First-principles data

orthorhombic Sr2BaO3 in Immm, lithium replacing strontium (Li_Sr) / r2SCAN with HSE06 band edges (remark: further charges may be stable) / zero-phonon line (ZPL) for electron capture at q = 0 3.41 eV / Franck–Condon relaxation energy on electron trapping by the 0 charge state 0.79 eV / average vibrational quantum for electron capture by a centre of charge 0 39 meV / lower bound to the Huang-Rhys S factor for electron capture at a centre in charge state 0 20.3 / configuration-coordinate crossing-point barrier for electron capture by the 0 charge state 2.18 eV / emission peak energy for radiative electron capture in charge state 0 2.62 eV